First-principles data

crystal; space group; method; result
SrLa3Sc2Ir2O12; P1, No. 1; r2SCAN; "cell volume 257.2 Å³; number of formula units Z 1; volume per atom 12.86 Å³"
Ba12Lu23AuO48; P1, No. 1; r2SCAN; "cell volume 1260 Å³; number of atoms in the cell 84; volume per atom 15.00 Å³"
TiSi2O6; C222, No. 21; MACE-MPA-0 (machine-learned potential); "cell volume 286.7 Å³; number of formula units Z 2"
RbOCN (rubidium cyanate); Pnma, No. 62; r2SCAN; "cell volume 365.4 Å³; number of formula units Z 4"
PtAuF6; C2/c, No. 15; r2SCAN; cell volume (32 atoms) 452.8 Å³
Nb3Pt2; I4/mmm, No. 139; r2SCAN+rVV10; "cell volume 164.7 Å³; number of atoms in the cell 10"
Ti5Se4; I4/m, No. 87; MACE-MPA-0 (machine-learned potential); cell volume (18 atoms) 332.8 Å³
LiAgNb2Te6; C2/m, No. 12; PET-OMat-S (machine-learned potential); "cell volume 525.9 Å³; number of formula units Z 2"
Ba2PbTi3O9; P3m1; MACE-MPA-0 (machine-learned potential); "cell volume (Z = 1) 199.4 Å³; volume per atom 13.30 Å³"
Hf2Sn; P63/mmc, No. 194; MS0; "cell volume 125.0 Å³; number of formula units Z 2"
SrIn2P2; R-3m; r2SCAN; "cell volume (hexagonal axes) 396.7 Å³; number of formula units Z 3; volume per atom 26.44 Å³"
Fe2Ge; P-3m1, No. 164; r2SCAN; "cell volume 37.80 Å³; number of formula units Z 1"